Task: estimate the r²SCAN+rVV10 result for Hf$_{3}$GeO (space group Cmcm).
Answer: reflectance R at λ = 589 nm 49.62 %, optical constant n at 589 nm 3.146, extinction coefficient at 589 nm 2.791, optical constant n at 193 nm 1.863 and extinction coefficient at 193 nm 1.833